Calculated properties

Calculations on Tm5DyMn6Si6 [Imm2] with PBE yield a unit cell volume of 639.0 Å³ and a number of atoms in the cell of 36.

With r2SCAN, we obtain for ordered In0.8Al0.2As [No. 119] a unit cell volume of 545.1 Å³ and a number of atoms in the cell of 20.

Calculations on AlGa3N4 [No. 25] with CHGNet 0.3.0 (machine-learned potential) yield a unit cell volume of 91.30 Å³, a number of formula units Z of 1 and a volume per atom of 11.41 Å³.

With r2SCAN, we obtain for BiAg2KF8 [No. 2] a unit cell volume (Z = 1) of 186.6 Å³.